Computed values

HfTiN2 in P4/mmm; r2SCAN meta-GGA; ħω_p,a 7.9 eV; c-axis plasma frequency 7.9 eV
Y2RuIrIn in Imm2; r2SCAN meta-GGA; ħω_p 3.3 eV; RMS Fermi speed 0.42 ×10⁶ m/s; N(EF) for both spins 0.52 per eV per atom; electron-phonon coupling parameter λep 0.45; λtr 0.42; phonon energy at which the cumulative transport electron-phonon coupling reaches half its total 13 meV
In2Te in P-3m1; r2SCAN meta-GGA; ħω_p,a 4.2 eV; c-axis plasma frequency 4.9 eV
Sc2AsSe in P63/mmc; r2SCAN meta-GGA; ħω_p,a 4.2 eV; c-axis plasma frequency 2.0 eV
TbIr3B2 in P6/mmm; r2SCAN meta-GGA; ħω_p,a 3.4 eV; c-axis plasma frequency 5.9 eV
Sr2PdPt3Al4 in P-4m2; PBEsol + SOC; ħω_p 4.1 eV; RMS Fermi speed 0.51 ×10⁶ m/s; N(EF) for both spins 0.50 per eV per atom; electron-phonon coupling parameter λep 0.42; λtr 0.42; phonon energy at which the cumulative transport electron-phonon coupling reaches half its total 9.6 meV
DyOsB2 in Pnma; r2SCAN meta-GGA; ħω_p 1.9 eV; RMS Fermi speed 0.22 ×10⁶ m/s; N(EF) for both spins 0.34 per eV per atom; electron-phonon coupling parameter λep 0.61; λtr 0.59; phonon energy at which the cumulative transport electron-phonon coupling reaches half its total 17 meV
BaIn2 in Imma; r2SCAN meta-GGA; ħω_p,a 2.7 eV; ħω_p,b 1.8 eV; c-axis plasma frequency 2.0 eV
ThSi2-type BaGe2 in I41/amd; r2SCAN meta-GGA; ħω_p 2.7 eV; RMS Fermi speed 0.45 ×10⁶ m/s; N(EF) for both spins 0.39 per eV per atom; electron-phonon coupling parameter λep 0.84; λtr 0.80; phonon energy at which the cumulative transport electron-phonon coupling reaches half its total 9.5 meV
Pd2AgZn in P4/mmm; r2SCAN meta-GGA; ħω_p,a 6.5 eV; c-axis plasma frequency 6.7 eV
BaNi2Al9 in P6/mmm; r2SCAN meta-GGA; ħω_p,a 3.8 eV; c-axis plasma frequency 4.5 eV
NdPdP in P63/mmc; r2SCAN meta-GGA; ħω_p 2.8 eV; RMS Fermi speed 0.46 ×10⁶ m/s; N(EF) for both spins 0.29 per eV per atom; electron-phonon coupling parameter λep 0.26; λtr 0.30; phonon energy at which the cumulative transport electron-phonon coupling reaches half its total 17 meV
LaRu2Si2 in I4/mmm; r2SCAN meta-GGA; ħω_p,a 3.4 eV; c-axis plasma frequency 5.5 eV
Ti5Ru4Rh in P4/mmm; r2SCAN meta-GGA; ħω_p,a 4.2 eV; c-axis plasma frequency 3.4 eV
B2 TiBe; r2SCAN meta-GGA; ħω_p 2.5 eV; RMS Fermi speed 0.35 ×10⁶ m/s; ħω_ln 24 meV; α²F(ω)/ω-weighted RMS phonon energy 33 meV; λ⟨ω²⟩ 120 meV²; phonon energy at which the cumulative electron-phonon coupling λ(ω) reaches half its total 22 meV
Ho2OsGe2 in C2/m; r2SCAN meta-GGA; ħω_p 1.9 eV; RMS Fermi speed 0.22 ×10⁶ m/s; N(EF) for both spins 0.54 per eV per atom; electron-phonon coupling parameter λep 0.52; λtr 0.51; phonon energy at which the cumulative transport electron-phonon coupling reaches half its total 12 meV